Calculated properties

HSE06 hybrid DFT run on Ni4HfMg [F-43m, no. 216] finished: DOS within ~0.2 eV of EF = 0.415 states/eV per atom
HSE06 hybrid DFT run on Al3CuIrMo3 [P3m1, no. 156] (remark: doubtful: the average over energy may be far from the value at the Fermi level itself, and can even change the other way) finished: DOS within ~0.2 eV of EF = 0.318 states/eV per atom
optB88-vdW run on InNi2La2 [P4/mbm, no. 127], (100) biaxial strain, ε = +3.6% finished: DOS within ~0.2 eV of EF = 0.776 states/eV per atom
DFT (PBEsol) run on titanium(II) sulfide (TiS) [P6_3/mmc, no. 194], [1-100] axis strained by -3.6%, remaining dimensions unchanged finished: DOS within ~0.2 eV of EF = 0.461 states/eV per atom, Fermi-surface average of vF = 2.873 10⁵ m/s, total energy per atom referenced to zero strain = 13.60 meV/atom, uniaxial stress σ (positive in tension) = -9.259 GPa